Calculations on InAg2YO4 [P-3m1] with r2SCAN yield a B0 of 120 GPa. With r2SCAN+rVV10, we obtain for amorphous germanium-antimony-tellurium (15 at.% Ge, 13 at.% Sb and 72 at.% Te) (remark: a learned potential made the glass) a ρ of 5.63 g/cm³. With r2SCAN, we obtain for HgRu2Ce6 [C2/m] a net spin moment of 0.00 μB per atom. With r2SCAN+D3(BJ), we obtain for HfS2 [R-3m] (uniaxial strain ∥ [0001]: -1%) an E(ε) − E(0) of 0.335 meV per atom and a uniaxial stress σ (positive in tension) of -0.371 GPa. With r2SCAN, we obtain for NiRbAsF6 [P3] (remark: doubtful) a direction-averaged hole mass mh (harmonic mean) of 7.109 m₀. With PBEsol, we obtain for Rb2TeS2 [Cmc2_1] (remark: doubtful) a static relative permittivity of 11.8. Calculations on Fd-3m ZnGa2O4(110) on Fd-3m ZnRh2O4(110), fit 2 with r2SCAN+rVV10 with HSE06 band edges yield a barrier height for holes going from ZnGa2O4 to ZnRh2O4 of -1.81 eV and a barrier height for electrons going from ZnRh2O4 to ZnGa2O4 of -0.323 eV. With r2SCAN with HSE06 band edges, we obtain for V_Zn in β-ZnC2O4 (remark: further charges may be stable) an ε(2+/0) − Ev of 1.79 eV, an Ec − ε(2+/0) of 3.39 eV, an ε(0/2-) − Ev of 2.65 eV and an Ec − ε(0/2-) of 2.53 eV. With r2SCAN+rVV10, we obtain for Y2N [P-3m1] a number of electrons outside the atoms per formula unit of 0.19. With r2SCAN, we obtain for Sr2Cu6As3 [P-62m] a volume per atom of 19.2 A^3/atom. With r2SCAN, we obtain for ZnSrGe2O6 [C2/c] an n-type DOS effective mass of 0.38 m₀, a Nc at 300 K of 6e+18 cm⁻³, an energy separation between the two lowest conduction bands of 2.02 eV, an effective mass (holes) of 5.0 m₀, a density-of-states mass md* for holes of 7.3 m₀ and a hole effective density of states (Nv) at 300 K of 4.9e+20 cm⁻³. With HSE06, we obtain for Mn6GePo4 [P4/n] a calculated electronic band gap of 0.81 eV. With r2SCAN+U, scaled to measurement, we obtain for Zn2SrO3 [Immm] a Mn²⁺ emission energy (r2SCAN+U) of 1.68 eV. Calculations on SnGaRaH [P3m1] with HSE06 yield a calculated electronic band gap of 0.69 eV. Calculations on Ag3K2RbP2 [R-3m] with r2SCAN+rVV10 yield an effective mass of electrons of 0.31 m₀. Calculations on C2H6Br2SSe [P2_1/c] with r2SCAN+rVV10 yield an n-type DOS effective mass of 3.3 m₀, a Nc at 300 K of 1.5e+20 cm⁻³, an energy separation between the two lowest conduction bands of 0.00 eV, an effective mass (holes) of 7.2 m₀, a density-of-states mass md* for holes of 10 m₀ and a hole effective density of states (Nv) at 300 K of 8e+20 cm⁻³.